Simulation summary

Compound & Space group & System & Functional & Remark & Result \\
\hline
CaPt6Ga12 & R-3m & - & r²SCAN & - & reflectance at a wavelength of 450 nm 59 %; reflectance at a wavelength of 550 nm 58 %; reflectance at a wavelength of 633 nm 59 %; reflectance at a wavelength of 650 nm 59 % \\
Y2CrO6 & I-42m & - & r²SCAN & - & modulus of rigidity (G) 26 GPa; Young's modulus of elasticity 73 GPa \\
CoCu3 & P-6m2, No. 187 & - & r²SCAN & the magnetic order is undecided & site magnetic moment (max.) 1.95 Bohr magnetons; magnetization 0.00 T; magnitude of the spin polarisation P at the Fermi energy 0.00 %; E(lowest non-FM order) − E(FM) -3 meV per magnetic atom \\
Zr4C3O & Cmmm & P substituting for O, 1 in 4 & SevenNet-0 (machine-learned potential) & - & ΔE_sub 3.84 eV \\
(SiO2)0.726(B2O3)0.153(Al2O3)0.121 glass & - & - & r²SCAN+rVV10 & a learned potential made the glass; the cells have voids; this method failed its lab check; its conductivities tend to be low & Allen-Feldman thermal conductivity at 100 K 0.413 W/m-K; Allen-Feldman thermal conductivity at 150 K 0.577 W/m-K; Allen-Feldman thermal conductivity at 200 K 0.693 W/m-K; Allen-Feldman thermal conductivity at 250 K 0.778 W/m-K; Allen-Feldman thermal conductivity at 400 K 0.932 W/m-K; Allen-Feldman thermal conductivity at 500 K 0.988 W/m-K \\
SrNa2SiTe4 & I222 & - & HSE06 & - & cell volume per atom 34.2 Å^3/atom \\
Dy5Ge3C & P6_3/mcm, No. 193 & - & r²SCAN & - & reflectance at a wavelength of 450 nm 42 %; reflectance at a wavelength of 550 nm 44 %; reflectance at a wavelength of 633 nm 41 %; reflectance at a wavelength of 650 nm 40 % \\
Ca2Au9Bi & R-3m & - & r²SCAN & - & Fermi-level DOS projected onto Ca 3d orbitals (per eV per Ca atom) 0.21; Fermi-level DOS projected onto Au 5d orbitals (per eV per Au atom) 0.058; Fermi-level DOS projected onto Bi 6s orbitals (per eV per Bi atom) 0.013; Fermi-level DOS projected onto Bi 6p orbitals (per eV per Bi atom) 0.60 \\